Calculated properties

According to GGA-PBE, cubic ReO3 (space group Pm-3m) (at 10 GPa) (remark: without LO-TO splitting) has a highest optical phonon frequency at Γ of 775 cm^-1.